First-principles data

With PET-OMat-S (machine-learned potential), we obtain for Ba2PdAu3Ga4 in P-4m2 a unit cell volume (Z = 1) of 232.2 Å³.